Simulation summary

crystal; space group; system; theory; remark; result
hcp titanium; -; under biaxial strain of +1.6% in the (0001) plane; PET-MAD-S 1.6 (machine-learned potential); -; "strain-induced change in total energy 5.708 meV atom⁻¹; average in-plane stress (σxx + σyy)/2 (tensile > 0) 3.246 GPa"
GaAlN2; P4/mmm; -3% uniaxial strain along [001], other dimensions held; LDA; -; "strain-induced change in total energy 13.77 meV atom⁻¹; stress along the uniaxial loading direction (positive for tension) -16.89 GPa"
NiPdGeSi; Pm; uniaxial strain ∥ [100]: +1.6%; PBEsol; doubtful: the k-mesh, or the interpolation on it, may be too coarse; "strain-induced change in total energy 0.972 meV atom⁻¹; stress along the uniaxial loading direction (positive for tension) 0.397 GPa"
zinc-blende aluminum arsenide; -; under biaxial strain of -2.25% in the (001) plane; MACE-MPA-0 (machine-learned potential); -; "strain-induced change in total energy 7.388 meV atom⁻¹; average in-plane stress (σxx + σyy)/2 (tensile > 0) -2.251 GPa"
BaZnO2; P3121; +1.5% biaxial strain in the (0001) plane, other dimensions held; PBE; doubtful; strain-induced change in total energy 4.224 meV atom⁻¹
ZnKSb; P-6m2; under biaxial strain of +4.5% in the (0001) plane; PBEsol; -; "strain-induced change in total energy 38.64 meV atom⁻¹; average in-plane stress (σxx + σyy)/2 (tensile > 0) 4.022 GPa"
Cs2PbCl6; Fm-3m; -1.2% biaxial strain in the (001) plane; PET-MAD-S 1.6+D3(BJ) (machine-learned potential); -; "strain-induced change in total energy 0.754 meV atom⁻¹; average in-plane stress (σxx + σyy)/2 (tensile > 0) -0.288 GPa"
aluminum antimonide (AlSb); F-43m; ε = +3% along [110], all other strain components zero; rSCAN; -; "strain-induced change in total energy 8.192 meV atom⁻¹; stress along the uniaxial loading direction (positive for tension) 2.909 GPa"